| compound | space group | system | method | remark | result |
|---|---|---|---|---|---|
| MnWB | C2/m | - | r2SCAN meta-GGA | - | energy of formation -0.23 eV per atom |
| HgCu2SiSe4 | I-42m | - | HSE06 hybrid DFT | - | theoretical least direct gap 0.93 eV; theoretical band gap with spin-orbit coupling 0.87 eV |
| calcium thiocyanate (Ca(SCN)2) | C2/c | - | r2SCAN meta-GGA | - | hole Frohlich coupling 4.06; hole polaron binding 145 meV; mean longitudinal polar phonon 34 meV |
| Pt2PdTe4 | C2/m | - | r2SCAN meta-GGA | - | elastic constant (C44) 31.7 GPa; elastic constant (C55) 27.2 GPa; elastic constant (C66) 16.6 GPa; elastic constant (C15) -13.0 GPa; elastic constant (C25) -6.1 GPa; elastic constant (C35) -11.1 GPa |
| anti-ThCr2Si2-type BiGd2O2(100) | - | 3.9 Å thick film | HSE06 hybrid DFT | doubtful | density of states within about 0.2 eV of the Fermi level 0.208 states/eV per atom; spin polarisation near the Fermi level -74.35 % |
| Cu2CdSiTe2Se2 | Fmm2 | - | r²SCAN+rVV10 | - | rms displacement at 298 K (Cu, a) 0.135 Å; rms displacement at 298 K (Cu, b) 0.138 Å; rms displacement at 298 K (Cu, c) 0.143 Å; rms displacement at 298 K (Cd, a) 0.140 Å; rms displacement at 298 K (Cd, b) 0.128 Å; rms displacement at 298 K (Cd, c) 0.146 Å |
| AcSAt | R-3m | - | r²SCAN+rVV10 shifted to the HSE06 gap | - | refractive index at 589 nm (across c) 2.31; refractive index at 589 nm (along c) 2.28 |
| 74.3HfO2-14.7TiO2-4.7Al2O3-6.3ZrO2 glass (mol%) | - | - | r²SCAN+rVV10 | a learned potential made the glass | harmonic heat capacity (500 K) 0.377 J/(g K); harmonic heat capacity (600 K) 0.391 J/(g K) |